Calculated properties

[r2SCAN+rVV10] In2AgNaSe4 (P2/c): net moment = 0.00 μB per formula unit
[r2SCAN] MoZn2YO6 (I4_1/acd) (remark: the magnetic order is undecided): magnetic moment per formula unit = 0.00 μB
[BLYP] cadmium thiochromite thiospinel: total magnetic moment = 6.00 μB/formula unit
[r2SCAN+rVV10] Ba2NCl (R-3m): net magnetic moment = 0.00 μB per formula unit